formula; space group; functional; remark; result
monoclinic Ni2CoPt6Mg3; C2/m; HSE03; "doubtful; another spin order may be lower"; magnetic moment 5.38 μB per formula unit
RbSmC2O6; C2/c; r2SCAN+SOC; other calculations of this phase find no net moment; magnetic moment per formula unit 4.98 μB
cubic MnHgRb2Cl6; Fm-3m; r2SCAN meta-GGA; -; total spin moment per formula unit 0.00 μB
Ca3AsN; Im-3; DFT (PBEsol); -; magnetic moment 0.00 μB per formula unit
tetragonal Co2RhRu; P4/mmm; r2SCAN meta-GGA; another spin order may be lower; magnetic moment per formula unit 5.11 μB
Ti4O5; I4/m; r2SCAN+rVV10; -; magnetic moment 0.00 μB per formula unit
Cr2SiO6; P42/mnm; HSE06 hybrid DFT; -; net magnetic moment 0.00 μB per formula unit
La2PbHO; P4/nmm; r2SCAN+rVV10; -; total magnetic moment 0.00 μB per formula unit
orthorhombic Ir2CuO5; Cmmm; r2SCAN meta-GGA; -; total magnetic moment 0.00 μB/formula unit
orthorhombic NbV3NaO9; Pmn21; r2SCAN meta-GGA; another spin order may be lower; net moment 3.00 μB/formula unit
cubic tricopper germanide (Cu3Ge); Fm-3m; r2SCAN meta-GGA; -; magnetic moment per formula unit 0.00 μB
rhombohedral CdMgTe2; R3m; r2SCAN meta-GGA; -; total magnetic moment 0.00 μB/formula unit
monoclinic GaSiO2N; C2/m; r2SCAN meta-GGA; -; net magnetic moment 0.00 μB/formula unit
YNi2B2; C2/c; r2SCAN meta-GGA; -; net magnetic moment 0.00 μB/formula unit
hexagonal Be15Rh2Li2; P-6m2; DFT (PBE); -; magnetic moment 0.00 μB/formula unit
monoclinic Mn5LaSr4O13; Pm; r2SCAN meta-GGA; other calculations of this phase find no net moment; magnetic moment 19.99 μB/formula unit